- PdCu5Al2 in Pbam: r2SCAN resistivity times mean free path along worst axis 9.50 ×10⁻¹⁶ Ω m²
- tetragonal ZnBa2N2 in I4/mmm, no. 139, Ba vacancy, at the allowed chemical potentials that minimize its formation energy: r2SCAN with HSE06 band edges (remark: further charges may be stable) formation energy with Fermi level at valence band top (charge +2) 2.27 eV, formation energy with Fermi level at valence band top (charge +1) 3.34 eV, formation energy with Fermi level at valence band top (charge 0) 3.98 eV, formation energy with Fermi level at valence band top (charge -2) 4.81 eV
- monoclinic ordered Hf0.5Ti0.5SSe in Cm, no. 8: r2SCAN+rVV10 (remark: doubtful: the gap is so narrow that the bands may be inverted) hole mass (harmonic mean over directions) 0.233 m_e
- γ-Nb4N3 in I4/mmm: PBEsol shear modulus 155 GPa, Young's modulus 398 GPa